First-principles data

- C15 TaV₂: DFT (r2SCAN) states at the Fermi level per eV per atom of its element (Ta 5d) 1.12, states at the Fermi level per eV per atom of its element (V 3d) 1.52
- Sr2Ag3Ga (Fmmm): DFT (r2SCAN) absorption of a small sphere in water (400 to 700 nm) 34 μm²/μm³, absorption of a small sphere in water (700 to 1350 nm) 6.9 μm²/μm³